Calculated properties

Within r2SCANh, RTA (RbTiO(AsO4)) is found to have a cell volume V of 949.1 Å³ and a number of atoms in the cell of 64.
Zr2CuAsP (P3m1) was studied in PBEsol, where its cell volume V equals 168.0 Å³ and its number of atoms in the cell equals 10.
Nb (Im-3m, cubic) was studied in revTPSS, where its cell volume V (2 atoms) equals 35.95 Å³.
Ag1 Al6 Ni1 Pt2 (P3m1, trigonal) was studied in r²SCAN, where its cell volume V (Z = 1) equals 156.9 Å³.